Calculated properties

compound, symmetry, method, "C_V,m at 50 K [J/(mol K)]", "C_V,m at 100 K [J/(mol K)]", "C_V,m at 200 K [J/(mol K)]", "C_V,m at 298 K [J/(mol K)]", "C_V,m at 600 K [J/(mol K)]", "C_V,m at 1000 K [J/(mol K)]"
Ba2SrB2S6, "C2/m, #12", r2SCAN+rVV10, 86, 151, 206, 231, 260, 268